We ran r²SCAN on TiMo2TaSi4 (Pmm2) (+3% uniaxial deformation along [010]) and found that its longest Si bond length in the first coordination shell is 3.072 Å and its average transverse strain is -1.049 %.